Calculated properties

r2SCAN+rVV10 run on ordered Hg0.5Zn0.5S in Pmc2_1 finished: formation energy = -0.57 eV/atom